Compound & Space group & Theory & Effective DOS N$_v$ (T = 300 K) [per cm³] & Energy separation to the next valence band of the same spin [eV] & Energy offset to the valence-band maximum of the other spin channel [eV] \\
\hline
CrBiNa$_2$F$_8$ & #65 & r2SCAN+U & 1.6e+21 & 0.00 & 0.77 \\
GdBa$_2$Cl$_7$ & #14 & r2SCAN+rVV10 & 5.4e+20 & 0.00 & 0.03 \\
Na$_2$NiAsO$_7$C & #11 & r2SCAN+U & 1.8e+20 & 0.00 & 0.61 \\
MnP$_2$O$_7$ & #176 & r2SCAN+U & 3.9e+20 & 0.00 & 0.10 \\